triclinic Rb2Li2GeO4 in P-1, No. 2, (010) surface plane, top layer O, then Rb / r2SCAN / tensile surface stress τ averaged over in-plane directions 0.1 N/m
orthorhombic BiCr2SbO8 in Cmmm, No. 65 / r²SCAN+U and HSE06 / highest polar longitudinal optical phonon frequency 731 cm⁻¹
InGaSn2 in P4/mmm / r2SCAN (remark: metallic, and in good metals electrons carry most of the heat) / bulk modulus divided by modulus of rigidity 5.99 / P-wave velocity V_P 2.87 km s⁻¹ / shear-wave speed c_s 1.06 km s⁻¹ / average speed of sound 1.20 km s⁻¹ / θ_Debye 123 K / glass limit of κ_lat 0.33 W m-1 K-1
glassy Ta2O5, point defect Au_Ta, site average / HSE06 (remark: this method missed its lab check; a learned potential made the glass) / 0 → -1 charge transition level above the valence band top, atoms fixed in the relaxed structure of charge state 0 4.02 eV / vertical charge transition level below the CBM, charge 0 to -1 0.86 eV / -1 → -2 charge transition level above the valence band top, atoms fixed in the relaxed structure of charge state -1 2.97 eV / vertical charge transition level below the CBM, charge -1 to -2 1.92 eV / -2 → -1 charge transition level above the valence band top, atoms fixed in the relaxed structure of charge state -2 0.40 eV / vertical charge transition level below the CBM, charge -2 to -1 4.48 eV
cubic Mg2RuH6 in Fm-3m, No. 225, pressurized to 12 GPa / HSE06+BSE / refractive index n at 589 nm with electron-hole interaction 2.479
monoclinic LiCoF4 in P21/c, No. 14 / r²SCAN+U / energy above the convex hull 0.0 meV per atom / density 3.68 g/cm³
monoclinic AgCuFeO4 in C2/m, No. 12 / r²SCAN+U / bulk elastic modulus 114 GPa
cubic HfZrIrPd in F-43m, No. 216 / r2SCAN / density of states at the Fermi energy including spin-orbit interaction 0.75 per eV per atom
orthorhombic BaAg2ZrS4 in I222, No. 23, conduction electrons / r²SCAN + spin-orbit coupling (remark: The undoped crystal's own electrons and holes change the coefficient by 10 μV/K or more up to 10¹⁸ per cm³ at 900 K, and the second set's often at heavier doping and lower temperature too. Those values hang on the gap, and on giving electrons and holes the same relaxation time. r2SCAN usually makes a gap too narrow. HSE06 gives these bands a gap of 1.59 eV) / Seebeck coefficient at 600 K and a carrier concentration of 1e+18 cm⁻³ -629 μV K⁻¹ / Seebeck coefficient at 600 K and a carrier concentration of 1e+19 cm⁻³ -432 μV K⁻¹ / Seebeck coefficient at 600 K and a carrier concentration of 1e+20 cm⁻³ -242 μV K⁻¹ / Seebeck coefficient at 600 K and a carrier concentration of 1e+21 cm⁻³ -102 μV K⁻¹
hexagonal PdNi5 in P-62m, No. 189 / v2-sregTM / magnetic moment per atom 0.61 μ_B/atom
tetragonal FeCoRh6 in P4/mmm, No. 123 / r2SCAN / real part of the dielectric constant at a wavelength of 633 nm -23 / ε_2 at 633 nm 36
monoclinic VSbF2 in C2/m, No. 12 / r²SCAN+U+rVV10 / F 2p orbital occupancy per atom 5.6 / mean energy of the filled fluorine 2p states measured from the Fermi level -7.31 eV